Crystal & Space group & System & experimental value & Method & Result \\
\hline
trigonal calcium aluminum silicide (CaAl2Si2) & P-3m1, trigonal & - & - & GGA-PBEsol & lowest zone-centre optic mode frequency (negative when imaginary) 121.6 cm^-1; average linear CTE at 300 K 11.04 ppm/K; CTE perpendicular to c at 300 K 8.637 ppm/K; linear thermal expansion coefficient parallel to the c axis at 300 K 15.86 ppm/K; Grüneisen coefficient at a temperature of 300 K 1.178; Cp (300 K) 111.95 J/(mol K) \\
tetragonal Y-Hg-Tl-Pb compound YHgTlPb & P4_2/mmc, tetragonal & - & - & PBEsol, quasi-harmonic to first order, at constant pressure, with the electrons' part, if any & heat capacity at constant pressure at 300 K by PBEsol 104.0 J/(mol K) \\
cubic W-Re compound WRe & Pm-3m, cubic & - & - & PET-OMAD-S (machine-learned potential) & average linear CTE at 300 K 6.647 ppm/K; Grüneisen coefficient at a temperature of 300 K 2.489; Cp (300 K) 48.88 J/(mol K); S(298.15 K) 75.48 J/(mol K) \\
trigonal K3Nb3O6(BO3)2 & P31m, trigonal & - & - & a learned potential, harmonic, on a structure that the potential relaxed and DFT didn't & first phononic band gap edge ratio from a machine-learned interatomic potential (upper/lower, 1 when there is no gap) 1.09; vibrational zero-point energy calculated with a machine learning force field 77.6 meV/atom; harmonic lattice entropy at 298 K from ML force field phonons 414 J/(mol K) \\
CsCl-type RhIn & - & - & - & GGA-PBEsol & average linear CTE at 300 K 11.24 ppm/K; Grüneisen coefficient at a temperature of 300 K 2.370; Cp (300 K) 49.82 J/(mol K); S(298.15 K) 74.40 J/(mol K) \\
SrIn3Ge & I4mm & element: Sr & - & PBEsol, harmonic, at constant volume & harmonic lattice specific heat at 298 K computed with the PBEsol functional 122.0 J/(mol K) \\
Ni3Pb2Se2 shandite & - & - & - & PET-OMAD-S (machine-learned potential) & lowest zone-centre optic mode frequency (negative when imaginary) 45.53 cm^-1; average linear CTE at 300 K 25.11 ppm/K; CTE perpendicular to c at 300 K 29.10 ppm/K; linear thermal expansion coefficient parallel to the c axis at 300 K 17.13 ppm/K; Grüneisen coefficient at a temperature of 300 K 2.141; Cp (300 K) 176.33 J/(mol K) \\
calcite-type GaBO3 & - & - & - & PET-OMAD-S (machine-learned potential) & lowest zone-centre optic mode frequency (negative when imaginary) 200.9 cm^-1; average linear CTE at 300 K 6.801 ppm/K; Grüneisen coefficient at a temperature of 300 K 1.291; Cp (300 K) 78.95 J/(mol K); S(298.15 K) 66.70 J/(mol K) \\
trigonal gallium aluminum oxide (Ga2Al4O9) & P-3c1, trigonal & - & - & r²SCAN, harmonic & r2SCAN first phonon gap ω_top/ω_bottom (no gap = 1) 1; zero-point energy (ZPE) calculated with r2SCAN 85.9 meV/atom; vibrational contribution to the entropy at 298 K using the r²SCAN functional 183 J/(mol K) \\
rhombohedral rubidium chloride (RbCl) & R-3m, rhombohedral & - & RbCl (Fm-3m): linear thermal expansion coefficient 36.1 10⁻⁶/K (300 K), Grüneisen parameter 1.45 (300 K), heat capacity 52.38 J/(mol K) (298 K); RbCl (cubic, Fm-3m): standard entropy 96 J/(mol K) (298 K) & GGA-PBEsol & average linear CTE at 300 K 50.43 ppm/K; Grüneisen coefficient at a temperature of 300 K 2.220; Cp (300 K) 53.94 J/(mol K); S(298.15 K) 94.58 J/(mol K) \\
V7O15 & P1 & - & - & a learned potential, harmonic, at constant volume, on a structure that the potential relaxed and DFT didn't & harmonic phonon heat capacity at 298 K calculated with a machine-learned potential 396 J/(mol K) \\
orthorhombic KB2F7 & Pca2_1, orthorhombic & temperature: 77 & - & PET-MAD, anharmonic (SCPH), on a structure that the potential relaxed and DFT didn't & vibrational free energy at 77 K from SCPH with a machine-learned potential 78.4 meV/atom; vibrational entropy at 77 K by SCPH in a learned potential 74 J/(mol K) \\
tetragonal In2PAs & P-4m2, tetragonal & - & - & GGA-PBEsol & lowest zone-centre optic mode frequency (negative when imaginary) 47.82 cm^-1; average linear CTE at 300 K 4.862 ppm/K; Grüneisen coefficient at a temperature of 300 K 0.617; Cp (300 K) 93.16 J/(mol K); S(298.15 K) 142.80 J/(mol K) \\
Sr4SbAsO & I4mm & - & - & PBEsol, harmonic & vibrational contribution to the entropy at T = 298 K from DFT-PBEsol 281.4 J/(mol K); min ω_ph(q) over cell-doubling q (PBEsol, < 0 if imaginary) 36 cm^-1; ω_max(Γ) (PBEsol, no NAC) 318 cm^-1; mean vibrational frequency calculated with the PBEsol functional 137 cm^-1; PBEsol zero-point energy 25.5 meV/atom; upper bound over lower bound of the lowest phononic bandgap from DFT-PBEsol (taken as 1 without a gap) 1.08 \\
α-GeTe & R3m & at 3 GPa & GeTe (R3m) at ambient pressure: linear thermal expansion coefficient 23 10⁻⁶/K (298 K), heat capacity 52.51 J/(mol K) (298 K) & GGA-PBEsol & lowest zone-centre optic mode frequency (negative when imaginary) 65.64 cm^-1; average linear CTE at 300 K 11.13 ppm/K; CTE perpendicular to c at 300 K 13.91 ppm/K; linear thermal expansion coefficient parallel to the c axis at 300 K 5.587 ppm/K; Grüneisen coefficient at a temperature of 300 K 1.220; Cp (300 K) 49.22 J/(mol K) \\
hexagonal Y-Re-Tc compound Y2ReTc3 & P6_3/mmc, hexagonal & - & - & PET-OMAD, harmonic, on a structure that the potential relaxed and DFT didn't & first phononic band gap edge ratio from a machine-learned interatomic potential (upper/lower, 1 when there is no gap) 1; vibrational zero-point energy calculated with a machine learning force field 27.3 meV/atom; harmonic lattice entropy at 298 K from ML force field phonons 214.2 J/(mol K) \\
D022 NbAl3 & - & - & - & GGA-PBEsol & average linear CTE at 300 K 8.697 ppm/K; Grüneisen coefficient at a temperature of 300 K 1.505; Cp (300 K) 88.44 J/(mol K); S(298.15 K) 88.84 J/(mol K) \\
hexagonal barium magnesium fluoride (BaMg2F6) & P6_3/mcm, hexagonal & - & - & PBEsol, harmonic & upper bound over lower bound of the lowest phononic bandgap from DFT-PBEsol (taken as 1 without a gap) 1; PBEsol zero-point energy 49.8 meV/atom; vibrational contribution to the entropy at T = 298 K from DFT-PBEsol 225.0 J/(mol K); harmonic lattice specific heat at 298 K computed with the PBEsol functional 190.8 J/(mol K) \\
monoclinic Pd-Ga compound Pd7Ga3 & C2/m, monoclinic & - & - & a learned potential, quasi-harmonic to first order, at constant pressure, on a structure that the potential relaxed and DFT didn't & heat capacity at constant pressure at 300 K by a learned potential 244 J/(mol K) \\
rhombohedral LiCa3AsO6 & R-3c, rhombohedral & element: Ca & - & a learned potential, harmonic, on a structure that the potential relaxed and DFT didn't & first phononic band gap edge ratio from a machine-learned interatomic potential (upper/lower, 1 when there is no gap) 1; vibrational zero-point energy calculated with a machine learning force field 68.5 meV/atom; harmonic lattice entropy at 298 K from ML force field phonons 188 J/(mol K); MLIP-predicted mean calcium phonon frequency 239 cm^-1; rms displacement of Ca along one axis at 298 K from a machine-learned potential 0.071 Å \\
tetragonal tantalum phosphide (TaP) & I4_1md, tetragonal & - & - & GGA-PBEsol & lowest zone-centre optic mode frequency (negative when imaginary) 144.1 cm^-1; average linear CTE at 300 K 5.031 ppm/K; Grüneisen coefficient at a temperature of 300 K 1.423; Cp (300 K) 43.30 J/(mol K); S(298.15 K) 48.04 J/(mol K) \\
orthorhombic strontium silicide (SrSi) & Cmcm, orthorhombic & - & - & PET-OMAD-S (machine-learned potential) & lowest zone-centre optic mode frequency (negative when imaginary) 103.8 cm^-1; average linear CTE at 300 K 16.82 ppm/K; Grüneisen coefficient at a temperature of 300 K 1.479; Cp (300 K) 47.90 J/(mol K); S(298.15 K) 68.68 J/(mol K) \\
trigonal lithium iridium sulfide (LiIrS2) & P-3m1, trigonal & element: Li & - & r²SCAN+rVV10, harmonic, at constant volume & harmonic heat capacity at 298 K by r2SCAN 87.2 J/(mol K) \\
orthorhombic Na2HPO4 & Pmn2_1, orthorhombic & - & Na2HPO4 (P21/m): heat capacity 32.34 cal/(mol K) (298.15 K, adiabatic calorimetry) & r²SCAN, harmonic, at constant volume & harmonic heat capacity at 298 K by r2SCAN 129.6 J/(mol K) \\